Simulation summary

1. Zn₂GaPN₄ in I4̄, Ga vacancy (V_Ga): r2SCAN with HSE06 band edges zero phonon line (electron capture at charge -2) 1.64 eV, relaxation energy (electron capture at charge -2) 0.68 eV, mean phonon energy (electron capture at charge -2) 84 meV, lower bound on the Huang Rhys factor (electron capture at charge -2) 8.1, classical barrier to nonradiative capture (electron capture at charge -2) 0.34 eV, emission peak if radiative (electron capture at charge -2) 0.96 eV
2. Cs₂PdH₄ in P4₂/mnm, electrons in the conduction band: HSE06+SOC highest power factor over relaxation time (with a coefficient of at least 100 microvolt per K, 300 K) 9.3 ×10¹⁰ W/(m K² s)
3. Cd₂GeSiP₄ in I4̄, Na substitutional on Cd (Na_Cd): r2SCAN, against HSE06's band edges defect's donor level, below the conduction-band bottom 1.75 eV, defect's deepest level, from the nearer band edge 0.33 eV, dopant acceptor level above the valence-band top 0.33 eV
4. Sr₂CrTaO₆ in I4/m: HSE06 hybrid DFT calculated band gap 4.0 eV
5. Pd₆GeBi in P4/mmm: r2SCAN meta-GGA resistivity times mean free path along worst axis 24.4 ×10⁻¹⁶ Ω m²
6. RbVO₂(HPO₄) in Pbca: r2SCAN meta-GGA energy of formation -2.3 eV/atom
7. SnPbSb₂O₄ICl in Cm, superlattice, 2/2 stacking: DFT (PBEsol) bulk modulus 42 GPa
8. ScSeO₄ in Pc: r2SCAN shifted to the HSE06 gap refractive index at long wavelengths 1.84, electronic permittivity 3.40, refractive index at 589 nm 1.88, birefringence at long wavelengths 0.032, birefringence at 589 nm 0.036, Abbe number 36